First-principles data

We ran MS-PBEl on hexagonal CaAgAs (space group P6̄2m, #189) and found that its cell volume is 195.0 Å³, its number of formula units Z is 3 and its volume per atom is 21.67 Å³.
We ran revTPSS on TiNi2Al (space group Fm-3m) and found that its cell volume (Z = 4) is 198.2 Å³.